crystal, symmetry, method, remark, net moment [μB/formula unit]
W3FeS4, No. 2, HSE, another spin order may be lower, 4.0
Na6Cd4(O2)(SO4)6, P3, r²SCAN, -, 0.00
V2O5, P212121, r²SCAN, -, 0.00
AgSO4, No. 2, r²SCAN, -, 0.00
Pd3Se4Cl2, No. 12, optB86b-vdW, -, 0.00
Tb3ONSe2, No. 12, r2SCANh, 4f moments left out, 0.00
Rb2VPAs, No. 71, GGA-PBEsol, another spin order may be lower, 2.04
Ti9AlGa5, Cm, N12, -, 0.03
HgGaTeSeBr, Cm, r2SCAN+rVV10, -, 0.00
Sc2CoGe2, No. 12, r²SCAN, -, 0.00
GeIrF6, No. 147, GGA-PBEsol, -, 0.30
Co2AlGe2, No. 164, BEEF-vdW, -, 0.00